{"compound": "Pa2N2S", "space_group": "P-3m1", "method": "DFT-HSE06", "maximum magnitude of the atomic-sphere moment μ(Pa) [μB]": 0.37}